DFT results

At the r2SCAN+SOC level, AlRuTi4C2 in P-6m2 shows a unit-cell volume of 105.5 Å³ and a number of atoms in the cell of 8.
According to r2SCAN+U, β-NiC2O4 has a volume of the conventional unit cell of 137.6 Å³ and a number of atoms in the cell of 14.
According to PBE, OsBa2N4 in C2/m has a unit cell volume of 529.2 Å³ and a number of formula units Z of 4.
According to PBEsol, ScFe2MoN in P4/mmm has a conventional cell volume of 60.38 Å³ and a number of atoms in the cell of 5.
According to PBEsol, NiMnCsCl6 in P312 has a unit-cell volume of 253.4 Å³ and a number of atoms in the cell of 9.
At the GFN1-xTB (tight binding) level, In4As3N in P-43m shows a unit cell volume (Z = 1) of 196.9 Å³.
At the LDA level, TaGeSi in P4mm shows a conventional cell volume (12 atoms) of 178.4 Å³.
According to r2SCAN+rVV10, Bi4Pt3Te2 in P31m has a volume of the conventional unit cell of 236.5 Å³ and a number of atoms in the cell of 9.
According to r2SCAN+rVV10, MoWSeTe3 in P21/m has a unit cell volume of 295.9 Å³ and a number of formula units Z of 2.
According to r2SCAN, Cu2RuCa3 in P21/m has a unit cell volume (72 atoms) of 1817 Å³ and a volume per atom of 25.23 Å³.
According to PBEsol, Pd4Zr3Ge4 in Immm has a unit cell volume (22 atoms) of 367.0 Å³.
According to r2SCAN, Nb9O25As in C2 has a volume of the unit cell of 948.5 Å³ and a number of atoms in the cell of 70.
At the r2SCAN+D3(BJ) level, MoSeS in P-3m1 shows a conventional cell volume (12 atoms) of 229.4 Å³.
At the SevenNet-l3i5 (machine-learned potential) level, Pb5Se4Te in P3m1 shows a unit cell volume of 771.7 Å³ and a number of atoms in the cell of 20.
According to r2SCAN+rVV10, Sc4TiAsTe2 in P2/m (remark: not the ground state) has a unit cell volume of 189.7 Å³ and a number of atoms in the cell of 8.
At the PBEsol level, Ba2Mn4PbGe3 in Amm2 shows a unit cell volume of 424.5 Å³, a number of formula units Z of 2 and a volume per atom of 21.23 Å³.